1. KSe3Br [R3m]: PBEsol enthalpy of formation -0.38 eV/atom
2. HgCa2 [Pnma]: r2SCAN+rVV10 enthalpy of formation -0.45 eV/atom; vs expt.: formation enthalpy -120 kJ/mol, or -0.415 eV/atom (298 K, Knudsen effusion mass spectrometry)
3. Ba2Ge2TeO9 [I222]: r2SCAN enthalpy of formation -2.05 eV/atom
4. Co3Pt2O10H4 [P-1]: r2SCAN enthalpy of formation -0.99 eV/atom
5. PbCr2GeI2, sheet: SevenNet-l3i5 (machine-learned potential) enthalpy of formation 0.08 eV/atom
6. CsRb3I4 [Pm-3m]: PBEsol enthalpy of formation -1.65 eV/atom
7. NbSiC2 [P3m1]: r2SCAN enthalpy of formation 0.04 eV/atom
8. Mn6ReGe [Fm-3m]: r2SCAN enthalpy of formation 0.01 eV/atom
9. Hg3Te2F2 [I213]: r2SCAN+rVV10 enthalpy of formation -0.82 eV/atom
10. antifluorite Li2Te: HSE06 enthalpy of formation -1.17 eV/atom; vs expt.: formation enthalpy -85 kcal/mol, or -1.23 eV/atom (298 K)
11. Sn3AlIn2Au4 [P3m1]: r2SCAN enthalpy of formation -0.20 eV/atom
12. Al5Ti2Si [P4/mmm]: PBE enthalpy of formation -0.40 eV/atom
13. Ag5Cl7 [P-1], no spin: HSE06 enthalpy of formation -0.48 eV/atom
14. Cd2Au2U [I4/mmm]: PBE enthalpy of formation -0.09 eV/atom
15. V2Tl2Cs2O7 [P3m1]: r2SCAN enthalpy of formation -2.15 eV/atom
16. Al4Rh3Ir [Im-3m]: PET-OMAD-S (machine-learned potential) enthalpy of formation -1.06 eV/atom
17. Ca2SrC3S [P2_1]: r2SCAN enthalpy of formation -0.82 eV/atom
18. Hf2CsSe6 [Immm]: r2SCAN enthalpy of formation -1.30 eV/atom
19. FeV2B6 [R-3m]: r2SCAN enthalpy of formation -0.51 eV/atom
20. GaNiSi [F-43m]: r2SCAN enthalpy of formation -0.35 eV/atom
21. ZnCaSe2 [P3m1]: PBE enthalpy of formation -1.14 eV/atom
22. Ta3Ru2W [P4/mmm]: MACE-MPA-0 (machine-learned potential) enthalpy of formation -0.30 eV/atom
23. Sn4Sr3Se7 [Imm2]: r2SCAN+rVV10 enthalpy of formation -1.26 eV/atom
24. BiRb3F6 [R3]: r2SCAN enthalpy of formation -2.82 eV/atom
25. Ba3Er2O5Te [P4/mmm]: r2SCAN enthalpy of formation -3.22 eV/atom
26. Zr5Te4 [I4/m]: r2SCAN enthalpy of formation -0.96 eV/atom
27. ZrHg2F6 [R3]: r2SCAN enthalpy of formation -2.74 eV/atom
28. BaLiAs3P4 [P-1]: r2SCAN enthalpy of formation -0.49 eV/atom
29. SnMn2Ca2Ge [P4mm]: r2SCAN+rVV10 enthalpy of formation -0.57 eV/atom
30. InLiI [P4/nmm]: r2SCAN+rVV10 enthalpy of formation -0.85 eV/atom
31. CdPbCaCl6 [P-6]: r2SCAN+rVV10 enthalpy of formation -1.81 eV/atom
32. CaF2-type NiSi2: PBE enthalpy of formation -0.35 eV/atom; vs expt.: formation enthalpy -86.5 kJ/mol (298 K)